Computed values

[GGA-PBEsol] BeZnSeTe (space group R3m), -1% biaxial strain parallel to (0001): V/N = 21.8 Å^3/atom
[HSE] Cs2LiLuCl6 (cesium lithium lutetium chloride) (space group Fm-3m): V/N = 28.9 Å^3/atom